Calculated properties

MnRh4Ge2 (space group R-3m) / r2SCAN / Drude plasma frequency 4.01 eV / rms band velocity at the Fermi level 5.39 ×10⁵ m/s / resistivity–mean free path product (ρλ) 17.2 ×10⁻¹⁶ Ω m² / lowest free-carrier plasma energy 2.49 eV / ωp,max 4.58 eV / electrical resistivity times electron mean free path (ρ·λ) for transport along the best axis 13.4 ×10⁻¹⁶ Ω m²
SrHfO3 (space group P4mm) / LDA (remark: doubtful: it includes the strain energy of another functional's geometry) / energy relative to the Pm-3m phase -0.65 meV atom⁻¹
weberite-type La3TaO7 / r²SCAN shifted to the HSE06 gap / long-wavelength refractive index 2.03 / high-frequency dielectric constant 4.12 / RI at 589 nm 2.07 / static electronic birefringence 0.025 / birefringence value (Δn) at λ = 589 nm 0.028 / νd 37
Li3BO3 (space group P21/c), Co on Li's site, site 4e at 0.01 0.23 0.48 / HSE06 / (-1/-2) charge transition level above the VBM 6.88 eV / (-1/-2) charge transition level below the CBM 0.39 eV
VIr5Ga4 (space group P4/mmm) / r2SCAN / volume 13.8 A^3/atom
BaRh (space group R-3m) / r²SCAN+rVV10 / wavelength at the reflectance minimum 600 nm / dip reflectance 41 %
Ca2LaMn3O9 (space group Pnma) / r²SCAN+U / ΔEf -2.72 eV atom⁻¹
ScFe3 (space group R-3m) / r2SCAN / bulk modulus 122 GPa